crystal & case & functional & remark & result \\
\hline
interfacial arsenic impurity on silicon lattice sites, WSi₂(110) on Si(001) & at a coverage of 1.12 × 10¹⁴ atoms cm⁻² & HSE06 & a nearly equal site gives another shift; the reference site may not be converged; an idealized interface; the same calculation in r2SCAN failed its lab check & E(impurity at interface) − E(impurity in bulk Si) -0.85 eV; energy of segregation to the interface from within WSi₂ -1.42 eV; partition energy in WSi₂ relative to Si 0.57 eV \\
interfacial nitrogen impurity on silicon lattice sites, Ti₅Si₃(0001) on Si(111) & at a coverage of 0.49 × 10¹⁴ atoms cm⁻² & r²SCAN & another sort of site lies lower; the contact is strongly strained; the reference site may not be converged; an idealized interface; this method failed its lab check & E(impurity at interface) − E(impurity in bulk Si) -4.35 eV; energy of segregation to the interface from within Ti₅Si₃ -3.90 eV \\